formula	symmetry	method	result
orthorhombic La2 Sn7 Y1	No. 65	r²SCAN	N(EF) with SOC 0.37 per eV per atom
orthorhombic V3 W1	No. 63	r²SCAN	N(EF) with SOC 1.08 per eV per atom; SOC-corrected cohesive energy 5.41 eV/atom
tetragonal Cr1 Cu1 Pt2	No. 139	r²SCAN	N(EF) with SOC 0.41 per eV per atom; SOC-corrected cohesive energy 4.74 eV/atom
rhombohedral Au1 In8 Pd6	No. 148	r²SCAN	N(EF) with SOC 0.38 per eV per atom